Computed values

crystal & space group & functional & energy spacing of the two uppermost valence bands [eV] \\
\hline
AsCs & P-62m, No. 189 & r2SCAN+rVV10 & 0.02 \\
B3O8Rb2Sb & P2_1/c, No. 14 & DFT-r2SCAN & 0.00 \\
Ba4MgGe2N6 & Fddd & DFT-r2SCAN & 0.00 \\
Ca5Ti2N6 & C2/c & DFT-r2SCAN & 0.00 \\
AuNa5P2 & P6_3/mmc, No. 194 & DFT-r2SCAN & 0.00 \\
LaO8Rb3Sb2 & P-3m1, No. 164 & DFT-r2SCAN & 0.00 \\
orthorhombic cesium tetrahydroaluminate & - & DFT-r2SCAN & 0.00 \\
BiGaHf2Pt2 & I-42d, No. 122 & DFT-r2SCAN & 0.00 \\
CaSiP2 & I-42d & DFT-r2SCAN & 1.17 \\
Ba2S4Sn & P2_1/m, No. 11 & r2SCAN+rVV10 & 0.13 \\
Ag2S3Te & Cc, No. 9 & DFT-r2SCAN & 0.00 \\
Ba2BiNdO6 & C2/m, No. 12 & DFT-r2SCAN & 0.03 \\
Ga2O14P4Sr & P-1, No. 2 & DFT-r2SCAN & 0.00 \\
BaCl2O6Se2Zn2 & R-3m, No. 166 & DFT-r2SCAN & 0.37 \\
C7H4OBr2 & P2_1/m, No. 11 & r2SCAN+rVV10 & 0.00 \\
Li2NdSe4Tm & P2/m, No. 10 & DFT-r2SCAN & 0.06 \\
LaLi3Se6Y2 & C2/m, No. 12 & DFT-r2SCAN & 0.09 \\
F2H8N2O6P2 & C2/c, No. 15 & r2SCAN+rVV10 & 0.00 \\
C6H12O6 & P2_1, No. 4 & r2SCAN+rVV10 & 0.00 \\
F8GeK2 & C2/m, No. 12 & DFT-r2SCAN & 0.01 \\
C20H12ClFO2S & P-1, No. 2 & r2SCAN+rVV10 & 0.36 \\
As2BaGaLi & C2/m, No. 12 & DFT-r2SCAN & 0.01 \\
vanadia & C2/m, No. 12 & r2SCAN+rVV10 & 0.10 \\
CN2Yb & Pnma, No. 62 & DFT-r2SCAN & 0.00 \\